First-principles data

Formula & Symmetry & Method & Result & experiment \\
\hline
B20 MnSi & P213 & DFT (r2SCAN) & average linear thermal expansivity at T = 300 K 9.4 10⁻⁶/K; average linear CTE (300–1000 K) 10.4 10⁻⁶/K; coefficient of thermal expansion at 300 K in the full quasiharmonic approximation 9.8 10⁻⁶/K; electronic contribution to the thermal expansion coefficient -0.1 10⁻⁶/K; thermodynamic Gruneisen parameter (300 K) 1.61; (∂P/∂T)_V at 300 K 4.9 MPa/K & - \\
LaPtGe & I4$_{1}$md, no. 109 & DFT (r2SCAN) & average linear thermal expansivity at T = 300 K 9.6 10⁻⁶/K; average linear CTE (300–1000 K) 9.9 10⁻⁶/K; coefficient of thermal expansion at 300 K in the full quasiharmonic approximation 10.1 10⁻⁶/K; electronic contribution to the thermal expansion coefficient 0.1 10⁻⁶/K; thermodynamic Gruneisen parameter (300 K) 1.72; (∂P/∂T)_V at 300 K 3.0 MPa/K & - \\
InN & - & DFT (r2SCAN) & average linear thermal expansivity at T = 300 K 3.9 10⁻⁶/K; average linear CTE (300–1000 K) 5.2 10⁻⁶/K; coefficient of thermal expansion at 300 K in the full quasiharmonic approximation 3.9 10⁻⁶/K; thermodynamic Gruneisen parameter (300 K) 0.77; (∂P/∂T)_V at 300 K 1.6 MPa/K; zero-point lattice expansion ΔV/V 0.59 % of volume & linear thermal expansion coefficient = 3.8 10⁻⁶/K (wurtzite, 298 K) \\
Ga2GeSe & I-42d & DFT (r2SCAN) & average linear thermal expansivity at T = 300 K 8.9 10⁻⁶/K; average linear CTE (300–1000 K) 9.4 10⁻⁶/K; coefficient of thermal expansion at 300 K in the full quasiharmonic approximation 9.3 10⁻⁶/K; thermodynamic Gruneisen parameter (300 K) 0.95; (∂P/∂T)_V at 300 K 1.6 MPa/K; zero-point lattice expansion ΔV/V 0.42 % of volume & - \\
ordered Hg$_{0.125}$Cd$_{0.875}$Te & F$\bar{4}$3m, no. 216 & r2SCAN+rVV10 & average linear thermal expansivity at T = 300 K 4.6 10⁻⁶/K; average linear CTE (300–1000 K) 4.8 10⁻⁶/K; coefficient of thermal expansion at 300 K in the full quasiharmonic approximation 4.8 10⁻⁶/K; thermodynamic Gruneisen parameter (300 K) 0.50; (∂P/∂T)_V at 300 K 0.58 MPa/K; zero-point lattice expansion ΔV/V 0.26 % of volume & - \\